GaAl2P2N (Imm2) by PBEsol (remark: without LO-TO splitting) => highest optical phonon frequency at Γ 527 1/cm
B-Ta2O5 (C2/c), -1.5% biaxial strain in the (001) plane, other dimensions held by PBEsol (remark: without LO-TO splitting) => highest optical phonon frequency at Γ 956 1/cm